Computed values

- rhombohedral IrS3Si in No. 148: r2SCAN+rVV10 unit cell volume (hexagonal axes) 553.5 Å³, number of atoms in the cell 30, volume per atom 18.45 Å³
- monoclinic AgF9O2W2 in No. 13: r2SCAN+rVV10 unit cell volume 369.3 Å³, number of formula units Z 2
- rhombohedral AuCuO6V2 in No. 146: BLYP unit cell volume (hexagonal axes) 379.3 Å³, number of atoms in the cell 30
- AlB2N2P in I-4m2: PET-OMat-S (machine-learned potential) unit cell volume (Z = 2) 113.4 Å³
- cubic OSc3Ta in No. 221: SCAN+rVV10 unit cell volume 84.98 Å³, number of atoms in the cell 5, volume per atom 17.00 Å³
- tetragonal ordered Ga0.75Al0.25Sb in No. 121: r2SCAN+rVV10 unit cell volume (16 atoms) 458.1 Å³
- triclinic F7InPd2 in No. 2: DFT (r2SCAN) unit cell volume (Z = 2) 260.4 Å³, volume per atom 13.02 Å³
- tetragonal Nb2RhZn in No. 123: DFT (r2SCAN) unit cell volume (4 atoms) 62.56 Å³, volume per atom 15.64 Å³